crystal & symmetry & functional & result \\
\hline
orthorhombic Au2Pd8Se & Imm2, #44 & r2SCAN & energy above the convex hull 42 meV atom⁻¹; cohesive energy per atom 3.91 eV per atom; total density of states (TDOS) at EF 0.46 per eV per atom; Sommerfeld parameter γ from the bare DOS at EF 12.0 mJ/(mol K²); mass density 12.36 g/cm3; formation enthalpy with spin-orbit coupling -0.079 eV per atom \\
orthorhombic CoSc8Sn2 & Immm, #71 & r2SCAN & energy above the convex hull 64 meV atom⁻¹; cohesive energy per atom 4.31 eV per atom; total density of states (TDOS) at EF 0.89 per eV per atom; Sommerfeld parameter γ from the bare DOS at EF 23.0 mJ/(mol K²); mass density 4.50 g/cm3; formation enthalpy with spin-orbit coupling -0.362 eV per atom \\
tetragonal Ga3IrLa2Pt4 & P-4m2, #115 & r2SCAN & energy above the convex hull 113 meV atom⁻¹; cohesive energy per atom 5.53 eV per atom; total density of states (TDOS) at EF 0.71 per eV per atom; Sommerfeld parameter γ from the bare DOS at EF 16.7 mJ/(mol K²); mass density 12.56 g/cm3; formation enthalpy with spin-orbit coupling -0.893 eV per atom \\
NbV4Sn & F-43m & r2SCAN & energy above the convex hull 103 meV atom⁻¹; cohesive energy per atom 4.75 eV per atom; total density of states (TDOS) at EF 1.43 per eV per atom; Sommerfeld parameter γ from the bare DOS at EF 20.16 mJ/(mol K²); mass density 7.53 g/cm3; formation enthalpy with spin-orbit coupling -0.021 eV per atom \\
Ba3Ag3In & Cmcm & r2SCAN & energy above the convex hull 32 meV atom⁻¹; cohesive energy per atom 2.78 eV per atom; total density of states (TDOS) at EF 0.70 per eV per atom; Sommerfeld parameter γ from the bare DOS at EF 11.55 mJ/(mol K²); mass density 6.11 g/cm3 \\
Tl2Fe2O7 & R-3m & r²SCAN+U & energy above the convex hull 100 meV atom⁻¹; total density of states (TDOS) at EF 0.13 per eV per atom; Sommerfeld parameter γ from the bare DOS at EF 3.3 mJ/(mol K²); mass density 8.33 g/cm3; formation enthalpy with spin-orbit coupling -1.050 eV per atom \\
ThRuAl & Pnma & r2SCAN & energy above the convex hull 0.0 meV atom⁻¹; cohesive energy per atom 5.96 eV per atom; total density of states (TDOS) at EF 0.49 per eV per atom; Sommerfeld parameter γ from the bare DOS at EF 3.45 mJ/(mol K²); mass density 9.90 g/cm3; formation enthalpy with spin-orbit coupling -0.694 eV per atom \\
cubic Ag3S4Ti & P-43m, #215 & r²SCAN+rVV10 & energy above the convex hull 116 meV atom⁻¹; cohesive energy per atom 3.86 eV per atom; total density of states (TDOS) at EF 0.54 per eV per atom; Sommerfeld parameter γ from the bare DOS at EF 10.24 mJ/(mol K²); mass density 3.90 g/cm3 \\
triclinic AsAuTe & P-1, #2 & r²SCAN+rVV10 & energy above the convex hull 70 meV atom⁻¹; cohesive energy per atom 3.11 eV per atom; total density of states (TDOS) at EF 0.33 per eV per atom; Sommerfeld parameter γ from the bare DOS at EF 2.31 mJ/(mol K²); mass density 8.67 g/cm3; formation enthalpy with spin-orbit coupling 0.017 eV per atom \\
triclinic Au6Cu3Zn2 & P-1, #2 & r2SCAN & energy above the convex hull 24 meV atom⁻¹; cohesive energy per atom 3.30 eV per atom; total density of states (TDOS) at EF 0.27 per eV per atom; Sommerfeld parameter γ from the bare DOS at EF 7.2 mJ/(mol K²); mass density 14.85 g/cm3; formation enthalpy with spin-orbit coupling -0.110 eV per atom \\
AcCrOsO6 & P312 & r²SCAN+U & energy above the convex hull 19 meV atom⁻¹; total density of states (TDOS) at EF 0.08 per eV per atom; Sommerfeld parameter γ from the bare DOS at EF 1.71 mJ/(mol K²); mass density 7.58 g/cm3; formation enthalpy with spin-orbit coupling -2.322 eV per atom \\
trigonal F9Li2Rb3Zn & P-3m1, #164 & r2SCAN & energy above the convex hull 36 meV atom⁻¹; cohesive energy per atom 3.56 eV per atom; total density of states (TDOS) at EF 0.49 per eV per atom; Sommerfeld parameter γ from the bare DOS at EF 17.4 mJ/(mol K²); mass density 3.96 g/cm3 \\